DFT results

Crystal & Space group & Method & Optical absorption coefficient α at 1310 nm [per μm] \\
\hline
Ba2HgAs2 & Ibam & r2SCAN+rVV10 with independent particles and HSE06's gap & 0.00 \\